DFT results

When ZrMoSi₂ (#166) is calculated with r²SCAN, the lowest ω_opt(Γ) (< 0 if imaginary) is 137.5 cm⁻¹.

When HfPtSe₄ (#11) is calculated with rev-vdW-DF2, the reciprocal of the direction-averaged inverse hole effective mass is 0.608 m₀.

We ran r²SCAN on RhPd₂Be₃ (#123) and found that its total magnetic moment per atom is 0.0 μB/atom.

When Sm3Hg5 (Cmcm) is calculated with r²SCAN, the volumetric mass density is 11.82 g/cc, the energy above the convex hull of competing phases is -23 meV/atom and the density of states at the Fermi level is 0.56 per eV per atom.

When CuAu-ordered In₀.₅Ga₀.₅P (#115) (ε_biax = -1% in the (001) plane) is calculated with GGA-PBEsol, the C13 is 58.74 GPa, the C33 is 120.6 GPa, the C44 is 52.07 GPa, the elastic strain energy is 1.608 meV/atom, the mean in-plane stress σ_∥ (positive = tensile) is -1.130 GPa and the Poisson's ratio from the Hill-averaged bulk and shear moduli is 0.280.

When TlOCl (R-3m) is calculated with rev-vdW-DF2, the energy cost of exfoliation per unit area (ΔE_exf) is 13.4 meV/Å² and the E_vac − E_CBM of the isolated layer is 7.03 eV.

When CaC2 (I4/mmm) (+2.4% biaxial strain in the (100) plane, other dimensions held) is calculated with r²SCAN, the elastic strain energy is 9.692 meV/atom and the mean in-plane stress σ_∥ (positive = tensile) is 3.945 GPa.

When Li₂YIn (#225) is calculated with a learned potential, quasi-harmonic to first order, on a structure that the potential relaxed and DFT didn't, the direction-averaged linear CTE at 300 K (MLIP) is 20.2 ppm/°C, the Grüneisen parameter γ at 300 K (MLIP) is 1.46, the MLIP-predicted isochoric thermal pressure coefficient at 300 K is 2.71 MPa/K, the a-axis CTE at 300 K (MLIP) is 20.2 ppm/°C, the linear thermal expansivity parallel to b at T = 300 K (machine-learned force field) is 20.2 ppm/°C and the coefficient of linear thermal expansion parallel to c at 300 K (machine learning force field) is 20.2 ppm/°C.

We ran DFT-LDA on ordered AlP₀.₅As₀.₅ (#115) (ε_biax = +3% in the (001) plane) and found that its cell volume per atom is 22 Å^3/atom.

When Cu3Au-type TiZn₃ is calculated with GGA-PBE, the total magnetic moment per atom is 0.0 μB/atom.

When RuCuAl2 (P4/mmm) is calculated with GGA-PBEsol, the mean density of states in a window of roughly ±0.2 eV centred on E_F is 0.298 states/eV per atom, the Fermi velocity averaged over the Fermi surface is 6.629 10⁵ m/s, the VRH shear modulus G is 90.89 GPa, the polycrystalline Young's modulus (Hill) is 231.6 GPa, the C11 is 267.0 GPa and the C12 is 126.1 GPa.

When In2Te2S (Cc) is calculated with r2SCAN+rVV10, the volumetric mass density is 5.21 g/cc, the energy above the convex hull of competing phases is 39 meV/atom and the crystal binding energy relative to isolated atoms is 3.17 eV/atom.

When defect chalcopyrite ZnGa2Te4 (I-4) is calculated with r²SCAN, the cell volume per atom is 31 Å^3/atom.

When PdPt₃ (#221) is calculated with r2SCAN+rVV10, the volumetric mass density is 19.13 g/cc, the energy above the convex hull of competing phases is 5 meV/atom, the crystal binding energy relative to isolated atoms is 5.68 eV/atom and the density of states at the Fermi level is 1.80 per eV per atom.

When Mn₄Ir₄P (#129) is calculated with r²SCAN, the formation energy per atom is -0.4 eV/atom.

Measurements on unstrained BAs (F-43m) find a smallest direct gap of 4.12 eV (298 K, ellipsometry). We ran GW (G0W0@PBEsol) on zinc-blende BAs (+2.25% (001) biaxial strain, out-of-plane dimension fixed) and found that its calculated minimum direct energy gap is 3.814 eV.